r2SCAN run on hexagonal Bi₂FeZr₆ (space group P6̄2m) finished: total spin moment = 0.00 μB per formula unit
r2SCAN run on monoclinic BiEuRa₂O₆ (space group C2/m) finished: net magnetic moment per formula unit = 0.00 μB
r2SCAN+U run on monoclinic Fe₅O₂F₈ (space group P2₁) finished: magnetic moment = 0.00 μB per formula unit
r2SCAN+rVV10 run on marcasite-type RuTe₂ finished: total magnetic moment = 0.00 μB per formula unit
r2SCAN run on tetragonal InPtSi₂ (space group P4/nmm) finished: total spin moment = 0.00 μB/formula unit
r2SCAN+rVV10 run on monoclinic VLa₂Te₅ (space group P2₁/m) finished: net moment = 0.00 μB/formula unit
r2SCAN+U run on monoclinic UCrKO₆ (space group P2₁/c) finished: total spin moment = 0.00 μB per formula unit
PBE run on trigonal Sn₆Au₃V₁₇ (space group P31m) (remark: another spin order may be lower) finished: magnetic moment = 1.51 μB per formula unit
rVV10 run on orthorhombic VOCl (space group Pmmn) (remark: other calculations of this phase find no net moment) finished: net moment = 2.00 μB/formula unit
r2SCAN+U run on LiFeCr2O8 (space group P-4) finished: total spin moment = 0.00 μB per formula unit
r2SCAN+rVV10 run on CaLa2Sb2 (space group I4/mmm) finished: net moment = 0.00 μB per formula unit
r2SCAN run on Ta6InSb (space group Pm-3) finished: magnetic moment per formula unit = 0.00 μB
r2SCAN run on Y2MgNi2 (space group P4/mbm) finished: net moment = 0.00 μB per formula unit
PBE run on cubic GaCuNiCo (space group F4̄3m) (remark: other calculations of this phase find no net moment) finished: net moment = 0.94 μB/formula unit
r2SCAN run on hexagonal HgSiO₂ (space group P6/mmm) finished: net magnetic moment per formula unit = 0.00 μB
r2SCAN run on LiPd2Cu5 (space group Pbam) finished: total spin moment per formula unit = 0.00 μB
revTPSS run on Fe3Si (space group Fm-3m) finished: total magnetic moment = 5.05 μB per formula unit
r2SCAN run on monoclinic CaB₃N₄H (space group P2₁/c) finished: magnetic moment per formula unit = 0.00 μB
rSCAN run on orthorhombic CuNi (space group Pmmn) finished: total spin moment = 0.40 μB per formula unit
r2SCAN+rVV10 run on monoclinic Zn₂Li₄Rb₂Te₇ (space group P2/m) finished: net moment = 0.00 μB/formula unit
r2SCAN run on KSrMnO3 (space group Cmce) finished: total spin moment = 0.00 μB/formula unit
r2SCAN+rVV10 run on trigonal Y₃O₃ClF₂ (space group P3̄m1) finished: net moment per formula unit = 0.00 μB
r2SCAN+U run on monoclinic Mn₃O₂F₂ (space group C2/m) (remark: the magnetic order is undecided) finished: net moment = 5.00 μB/formula unit
r2SCAN run on Mg32CrPt16Sn15 (space group Fmm2) finished: net magnetic moment = 4.37 μB/formula unit
r2SCAN run on WTiO4 (space group Imm2) (remark: another spin order may be lower) finished: net moment per formula unit = 1.95 μB
PBE+D3 run on rocksalt EuSe (space group Fm3̄m) finished: total spin moment = 6.97 μB/formula unit
LDA run on monoclinic Dy₂O₃ (remark: 4f moments left out) finished: total magnetic moment per formula unit = 0.00 μB
PBEsol run on Mg2Ag2In (space group R3m) finished: magnetic moment = 0.00 μB per formula unit
r2SCAN run on trigonal Ni₃CuFe₈ (space group P3̄m1) (remark: another spin order may be lower) finished: total magnetic moment per formula unit = 24.89 μB
r2SCAN run on tetragonal Al₃Ni₂Co₃Ti₂ (space group P4mm) (remark: another spin order may be lower) finished: magnetic moment = 3.09 μB/formula unit
PBE run on Ta2TcFe (space group Fm-3m) finished: net moment per formula unit = 0.00 μB
r2SCAN+rVV10 run on tetragonal ZnAgTb₂ (space group P4/mmm) (remark: 4f moments left out) finished: total spin moment per formula unit = 0.00 μB